1. CNSbTi3 [No. 164]: r2SCAN volume of the unit cell (Z = 2) 156.0 Å³, volume per atom 13.00 Å³
2. La2S3Sc [No. 164]: r2SCAN volume of the unit cell (Z = 1) 136.4 Å³, volume per atom 22.73 Å³